When GaNb₃N₄ (Pm-3m) is calculated with DFT (r2SCAN), the volume of the conventional unit cell (8 atoms) is 85.84 Å³.

When TiWS2Se2 (P-3m1) is calculated with GFN1-xTB (tight binding) (remark: doubtful: it relaxed to a cell whose proportions differ from the given one's by over 8%), the volume of the conventional unit cell (Z = 2) is 211.0 Å³.

When ZrIr₅ (P2/m) is calculated with DFT (r2SCAN), the volume of the conventional unit cell (6 atoms) is 90.69 Å³.

When AlB₃N₂P₂ (P3m1) is calculated with DFT (LDA), the volume of the conventional unit cell (Z = 1) is 90.11 Å³.

We ran PET-OMAD-S (machine-learned potential) on NaC (I41/acd) and found that its volume of the conventional unit cell is 565.5 Å³ and its number of atoms in the cell is 32.

We ran CHGNet 0.3.0 (machine-learned potential) on fcc iridium (Fm-3m) and found that its volume of the conventional unit cell (4 atoms) is 58.25 Å³.

We ran DFT (r2SCAN) on Fe₃SnSi (R-3m) and found that its volume of the conventional unit cell (hexagonal axes) is 439.2 Å³, its number of atoms in the cell is 30 and its volume per atom is 14.64 Å³.

We ran SevenNet-l3i5 (machine-learned potential) on AgNi (P4/mmm) and found that its volume of the conventional unit cell (2 atoms) is 29.00 Å³.

We ran DFT (r2SCAN) on LiSr₂OsO₆ (Fm-3m) and found that its volume of the conventional unit cell is 479.6 Å³ and its number of formula units Z is 4.

We ran DFT (PBE) on GeSi₅C₅Sn (Cm) and found that its volume of the conventional unit cell (24 atoms) is 316.0 Å³.

We ran DFT (PBEsol) on In₄BiS₃ (I4/mmm) and found that its volume of the conventional unit cell is 383.4 Å³ and its number of atoms in the cell is 16.

When Ni₂Pt₃ (P-1) is calculated with DFT (r2SCAN), the volume of the conventional unit cell (10 atoms) is 137.0 Å³.